Crystal	Space group	Functional	Result
Sr2NiIrIn4	Amm2	r²SCAN	partial DOS of Sr 4d states at E<sub>F</sub> per eV and Sr atom 0.34; partial DOS of Ni 3d states at E<sub>F</sub> per eV and Ni atom 0.40; partial DOS of Ir 5d states at E<sub>F</sub> per eV and Ir atom 0.56; partial DOS of In 5s states at E<sub>F</sub> per eV and In atom 0.050; partial DOS of In 5p states at E<sub>F</sub> per eV and In atom 0.42
TiCu<sub>2</sub>Au<sub>2</sub>	C2/m	r²SCAN	partial DOS of Ti 3d states at E<sub>F</sub> per eV and Ti atom 1.44; partial DOS of Cu 3d states at E<sub>F</sub> per eV and Cu atom 0.092; partial DOS of Au 5d states at E<sub>F</sub> per eV and Au atom 0.090
rhombohedral PrNiO<sub>3</sub>	-	r2SCAN+U	partial DOS of Pr 5d states at E<sub>F</sub> per eV and Pr atom 0.008; partial DOS of Ni 3d states at E<sub>F</sub> per eV and Ni atom 0.18; partial DOS of O 2p states at E<sub>F</sub> per eV and O atom 0.14
La3Mg	I4/mmm	r²SCAN	partial DOS of La 5d states at E<sub>F</sub> per eV and La atom 1.22; partial DOS of La 4f states at E<sub>F</sub> per eV and La atom 0.11
Sc<sub>4</sub>Mg<sub>3</sub>Pd	P4/mmm	r²SCAN	partial DOS of Sc 3d states at E<sub>F</sub> per eV and Sc atom 0.96; partial DOS of Pd 4d states at E<sub>F</sub> per eV and Pd atom 0.15
YSc<sub>2</sub>Ru	Cmcm	r²SCAN	partial DOS of Y 4d states at E<sub>F</sub> per eV and Y atom 0.92; partial DOS of Sc 3d states at E<sub>F</sub> per eV and Sc atom 0.93; partial DOS of Ru 4d states at E<sub>F</sub> per eV and Ru atom 0.24
Mg<sub>2</sub>Rh<sub>12</sub>P<sub>7</sub>	P-6	r²SCAN	partial DOS of Rh 4d states at E<sub>F</sub> per eV and Rh atom 0.51; partial DOS of P 3p states at E<sub>F</sub> per eV and P atom 0.19
V<sub>2</sub>WCr<sub>2</sub>	Cmcm	r²SCAN	partial DOS of V 3d states at E<sub>F</sub> per eV and V atom 0.79; partial DOS of W 5d states at E<sub>F</sub> per eV and W atom 0.35; partial DOS of Cr 3d states at E<sub>F</sub> per eV and Cr atom 0.59
BaCrPdAs<sub>2</sub>	I-4m2	r²SCAN	partial DOS of Ba 5d states at E<sub>F</sub> per eV and Ba atom 0.25; partial DOS of Cr 3d states at E<sub>F</sub> per eV and Cr atom 1.06; partial DOS of Pd 4d states at E<sub>F</sub> per eV and Pd atom 0.58; partial DOS of As 4s states at E<sub>F</sub> per eV and As atom 0.011; partial DOS of As 4p states at E<sub>F</sub> per eV and As atom 0.46
YZr<sub>5</sub>N<sub>6</sub>	C2/m	r²SCAN	partial DOS of Y 4d states at E<sub>F</sub> per eV and Y atom 0.25; partial DOS of Zr 4d states at E<sub>F</sub> per eV and Zr atom 0.54; partial DOS of N 2p states at E<sub>F</sub> per eV and N atom 0.10
La<sub>2</sub>Pt<sub>4</sub>SnGe<sub>3</sub>	P-4m2	r²SCAN	partial DOS of La 5d states at E<sub>F</sub> per eV and La atom 0.84; partial DOS of La 4f states at E<sub>F</sub> per eV and La atom 0.12; partial DOS of Pt 5d states at E<sub>F</sub> per eV and Pt atom 0.39; partial DOS of Sn 5s states at E<sub>F</sub> per eV and Sn atom 0.094; partial DOS of Sn 5p states at E<sub>F</sub> per eV and Sn atom 0.34; partial DOS of Ge 4s states at E<sub>F</sub> per eV and Ge atom 0.077
VCrC	P3m1	r²SCAN	partial DOS of V 3d states at E<sub>F</sub> per eV and V atom 0.73; partial DOS of Cr 3d states at E<sub>F</sub> per eV and Cr atom 0.82; partial DOS of C 2p states at E<sub>F</sub> per eV and C atom 0.053
NiMn<sub>2</sub>N<sub>2</sub>	C2/m	r²SCAN	partial DOS of Ni 3d states at E<sub>F</sub> per eV and Ni atom 0.87; partial DOS of Mn 3d states at E<sub>F</sub> per eV and Mn atom 0.48; partial DOS of N 2p states at E<sub>F</sub> per eV and N atom 0.25
Tl<sub>2</sub>PaPuS<sub>4</sub>	P2/m	r2SCAN+rVV10	partial DOS of S 3p states at E<sub>F</sub> per eV and S atom 0.030
YAuSi2	P21/m	r²SCAN	partial DOS of Y 4d states at E<sub>F</sub> per eV and Y atom 0.26; partial DOS of Au 5d states at E<sub>F</sub> per eV and Au atom 0.034; partial DOS of Si 3p states at E<sub>F</sub> per eV and Si atom 0.091
Mo<sub>4</sub>Fe<sub>3</sub>	P6/mmm	r²SCAN	partial DOS of Mo 4d states at E<sub>F</sub> per eV and Mo atom 0.89; partial DOS of Fe 3d states at E<sub>F</sub> per eV and Fe atom 0.84
La3Mg9Ag2	Immm	r²SCAN	partial DOS of La 5d states at E<sub>F</sub> per eV and La atom 1.71; partial DOS of La 4f states at E<sub>F</sub> per eV and La atom 0.13; partial DOS of Ag 4d states at E<sub>F</sub> per eV and Ag atom 0.047
ScRh<sub>6</sub>Sn<sub>4</sub>	P-6m2	r²SCAN	partial DOS of Sc 3d states at E<sub>F</sub> per eV and Sc atom 0.54; partial DOS of Rh 4d states at E<sub>F</sub> per eV and Rh atom 0.43; partial DOS of Sn 5s states at E<sub>F</sub> per eV and Sn atom 0.053; partial DOS of Sn 5p states at E<sub>F</sub> per eV and Sn atom 0.15
Y<sub>2</sub>Ru<sub>2</sub>Si<sub>2</sub>B	C2/m	r²SCAN	partial DOS of Y 4d states at E<sub>F</sub> per eV and Y atom 0.53; partial DOS of Ru 4d states at E<sub>F</sub> per eV and Ru atom 0.35; partial DOS of Si 3p states at E<sub>F</sub> per eV and Si atom 0.14; partial DOS of B 2p states at E<sub>F</sub> per eV and B atom 0.16
ScHfCoCu	F-43m	r²SCAN	partial DOS of Sc 3d states at E<sub>F</sub> per eV and Sc atom 0.52; partial DOS of Hf 5d states at E<sub>F</sub> per eV and Hf atom 0.71; partial DOS of Co 3d states at E<sub>F</sub> per eV and Co atom 0.23; partial DOS of Cu 3d states at E<sub>F</sub> per eV and Cu atom 0.14
Sc<sub>2</sub>Mg<sub>2</sub>PdPt<sub>2</sub>Zn	P-4m2	r²SCAN	partial DOS of Sc 3d states at E<sub>F</sub> per eV and Sc atom 0.84; partial DOS of Pd 4d states at E<sub>F</sub> per eV and Pd atom 0.19; partial DOS of Pt 5d states at E<sub>F</sub> per eV and Pt atom 0.21; partial DOS of Zn 3d states at E<sub>F</sub> per eV and Zn atom 0.010
In2SnSb3	Cc	r2SCAN+rVV10	partial DOS of In 5s states at E<sub>F</sub> per eV and In atom 0.047; partial DOS of In 5p states at E<sub>F</sub> per eV and In atom 0.12; partial DOS of Sn 5s states at E<sub>F</sub> per eV and Sn atom 0.30; partial DOS of Sn 5p states at E<sub>F</sub> per eV and Sn atom 0.25; partial DOS of Sb 5s states at E<sub>F</sub> per eV and Sb atom 0.060; partial DOS of Sb 5p states at E<sub>F</sub> per eV and Sb atom 0.29
MoNi<sub>3</sub>Pt	P-1	r²SCAN	partial DOS of Mo 4d states at E<sub>F</sub> per eV and Mo atom 0.87; partial DOS of Ni 3d states at E<sub>F</sub> per eV and Ni atom 1.17; partial DOS of Pt 5d states at E<sub>F</sub> per eV and Pt atom 0.58
ZrTi<sub>2</sub>AuC	P4/mmm	r²SCAN	partial DOS of Zr 4d states at E<sub>F</sub> per eV and Zr atom 0.37; partial DOS of Ti 3d states at E<sub>F</sub> per eV and Ti atom 0.71; partial DOS of Au 5d states at E<sub>F</sub> per eV and Au atom 0.10; partial DOS of C 2p states at E<sub>F</sub> per eV and C atom 0.043
Ba<sub>2</sub>CuHfS<sub>5</sub>	Cmc2<sub>1</sub>	r2SCAN+rVV10	partial DOS of Ba 5d states at E<sub>F</sub> per eV and Ba atom 0.046; partial DOS of Cu 3d states at E<sub>F</sub> per eV and Cu atom 0.90; partial DOS of Hf 5d states at E<sub>F</sub> per eV and Hf atom 0.065; partial DOS of S 3p states at E<sub>F</sub> per eV and S atom 0.42
SrYPt<sub>2</sub>P<sub>2</sub>	P-3m1	r²SCAN	partial DOS of Sr 4d states at E<sub>F</sub> per eV and Sr atom 0.081; partial DOS of Y 4d states at E<sub>F</sub> per eV and Y atom 0.17; partial DOS of Pt 5d states at E<sub>F</sub> per eV and Pt atom 0.15; partial DOS of P 3p states at E<sub>F</sub> per eV and P atom 0.18
YSn<sub>3</sub>	I4/mmm	r²SCAN	partial DOS of Y 4d states at E<sub>F</sub> per eV and Y atom 0.61; partial DOS of Sn 5s states at E<sub>F</sub> per eV and Sn atom 0.10; partial DOS of Sn 5p states at E<sub>F</sub> per eV and Sn atom 0.42
La2RhIrP2O2	P-4m2	r²SCAN	partial DOS of La 5d states at E<sub>F</sub> per eV and La atom 0.15; partial DOS of La 4f states at E<sub>F</sub> per eV and La atom 0.058; partial DOS of Rh 4d states at E<sub>F</sub> per eV and Rh atom 1.10; partial DOS of Ir 5d states at E<sub>F</sub> per eV and Ir atom 0.97; partial DOS of P 3p states at E<sub>F</sub> per eV and P atom 0.43; partial DOS of O 2p states at E<sub>F</sub> per eV and O atom 0.031
TiTeSe	C2/m	r2SCAN+rVV10	partial DOS of Ti 3d states at E<sub>F</sub> per eV and Ti atom 0.57; partial DOS of Te 5s states at E<sub>F</sub> per eV and Te atom 0.005; partial DOS of Te 5p states at E<sub>F</sub> per eV and Te atom 0.11; partial DOS of Se 4p states at E<sub>F</sub> per eV and Se atom 0.075
Sc4NiPd	F-43m	r²SCAN	partial DOS of Sc 3d states at E<sub>F</sub> per eV and Sc atom 1.41; partial DOS of Ni 3d states at E<sub>F</sub> per eV and Ni atom 0.34; partial DOS of Pd 4d states at E<sub>F</sub> per eV and Pd atom 0.093
Cs<sub>2</sub>AgSe<sub>6</sub>	P-1	r2SCAN+rVV10	partial DOS of Ag 4d states at E<sub>F</sub> per eV and Ag atom 0.19; partial DOS of Se 4p states at E<sub>F</sub> per eV and Se atom 0.27
Sr<sub>4</sub>MgRu<sub>3</sub>O<sub>12</sub>	Im-3m	r²SCAN	partial DOS of Sr 4d states at E<sub>F</sub> per eV and Sr atom 0.008; partial DOS of Ru 4d states at E<sub>F</sub> per eV and Ru atom 0.32; partial DOS of O 2p states at E<sub>F</sub> per eV and O atom 0.042